tetragonal WLa$_{2}$O$_{6}$ (space group I$\bar{4}$2m, No. 121) was studied in r²SCAN, where its unit cell volume (Z = 2) equals 299.5 Å³ and its volume per atom equals 16.64 Å³. Within MACE-MPA-0 (machine-learned potential), cubic CuAgLa$_{2}$ (space group Fm$\bar{3}$m, No. 225) is found to have a unit cell volume of 423.1 Å³ and a number of formula units Z of 4. YCu2ScTe2Se2 (space group R3m) was studied in HSE06, where its unit cell volume (hexagonal axes, Z = 3) equals 609.4 Å³ and its volume per atom equals 25.39 Å³. Within PBEsol, monoclinic Hg$_{3}$Se$_{2}$Te (space group Cc, No. 9) is found to have a unit cell volume (24 atoms) of 735.0 Å³. Within r²SCAN+rVV10, tetragonal Be$_{2}$NiCo (space group P4/mmm, No. 123) is found to have a unit cell volume of 34.00 Å³ and a number of formula units Z of 1. Within r²SCAN, tetragonal MoWGe$_{2}$Si$_{2}$ (space group P4mm, No. 99) is found to have a unit cell volume (6 atoms) of 85.23 Å³. AsSbI6 (space group R3) was studied in PBE+D3(BJ), where its unit cell volume (hexagonal axes) equals 918.4 Å³, its number of atoms in the cell equals 24 and its volume per atom equals 38.27 Å³. orthorhombic ZrGe$_{2}$SiO$_{8}$ (space group Pmmm, No. 47) was studied in r²SCAN, where its unit cell volume (Z = 1) equals 119.3 Å³. Within r²SCAN, monoclinic WTa$_{5}$N$_{3}$ (space group Cm, No. 8) is found to have a unit cell volume (18 atoms) of 236.7 Å³. tetragonal Al$_{8}$Cu (space group I4/mmm, No. 139) was studied in PBEsol, where its unit cell volume equals 279.0 Å³ and its number of atoms in the cell equals 18. K2HgSe2 (space group C2/m) was studied in optPBE-vdW, where its unit cell volume (Z = 2) equals 376.4 Å³. trigonal Sb$_{4}$Al$_{2}$P$_{3}$As$_{3}$ (space group P3m1, No. 156) was studied in PBE+D3(BJ), where its unit cell volume equals 330.8 Å³ and its number of formula units Z equals 1. Within r²SCAN, tetragonal NpK$_{2}$O$_{4}$ (space group I4/mmm, No. 139) is found to have a unit cell volume (14 atoms) of 243.5 Å³. cubic MnCsO$_{2}$ (space group Fd$\bar{3}$m, No. 227) was studied in MACE-MPA-0 (machine-learned potential), where its unit cell volume (32 atoms) equals 678.2 Å³ and its volume per atom equals 21.19 Å³. Within PET-MAD-S 1.6 (machine-learned potential), rhombohedral ordered Mg$_{0.5}$Zn$_{0.5}$O (space group R3m, No. 160) is found to have a unit cell volume (hexagonal axes) of 141.7 Å³ and a number of atoms in the cell of 12. Within r²SCAN+rVV10, monoclinic CuBiCsCl$_{5}$ (space group C2/c, No. 15) is found to have a unit cell volume (32 atoms) of 986.6 Å³. Within PET-MAD-S 1.6 (machine-learned potential), tetragonal Cu$_{2}$LuSi$_{2}$ (space group I4/mmm, No. 139) is found to have a unit cell volume (10 atoms) of 149.6 Å³ and a volume per atom of 14.96 Å³. Within r²SCAN+U, γ-WFe$_{2}$O$_{6}$ is found to have a unit cell volume (Z = 4) of 381.2 Å³. Within MACE-MPA-0 (machine-learned potential), monoclinic Ga$_{2}$GeSiO$_{7}$ (space group Cm, No. 8) is found to have a unit cell volume (Z = 2) of 250.2 Å³. Within r²SCAN, rhombohedral Cu$_{2}$Bi$_{3}$Sb$_{3}$O$_{14}$ (space group R$\bar{3}$m, No. 166) is found to have a unit cell volume (hexagonal axes) of 838.2 Å³ and a number of atoms in the cell of 66. Within PBEsol, monoclinic ordered In$_{0.75}$Ga$_{0.25}$P (space group Cm, No. 8) is found to have a unit cell volume of 384.0 Å³, a number of atoms in the cell of 16 and a volume per atom of 24.00 Å³. monoclinic Ag$_{3}$TeSe$_{2}$ (space group C2/m, No. 12) was studied in r²SCAN+rVV10, where its unit cell volume (Z = 4) equals 585.4 Å³. ZnSnBrF3 (space group R3m) was studied in r²SCAN+rVV10, where its unit cell volume (hexagonal axes, 18 atoms) equals 421.6 Å³ and its volume per atom equals 23.42 Å³. Within HSE06, tetragonal SnPtCa (space group P4/nmm, No. 129) is found to have a unit cell volume of 147.1 Å³ and a number of formula units Z of 2.